Computed values

Formula & Symmetry & System & Theory & Direction-averaged hole mass from HSE06 [m_e] \\
\hline
cubic Ga$_{12}$Al$_{3}$BiP$_{16}$ & I$\bar{4}$3m & carriers: holes & HSE06 with spin-orbit coupling where it matters, averaged at 300 K, over all directions & 1.30 \\
tetragonal Cd$_{2}$SnSiP$_{4}$ & I$\bar{4}$ & - & HSE06 with spin-orbit coupling where it matters, averaged at 300 K, over all directions & 0.60 \\
ZnInAsSe & R3m & - & HSE06 with spin-orbit coupling where it matters, averaged at 300 K, over all directions & 0.28 \\
monoclinic In$_{3}$AsP$_{2}$ & Cc & - & HSE06 with spin-orbit coupling where it matters, averaged at 300 K & 0.49 \\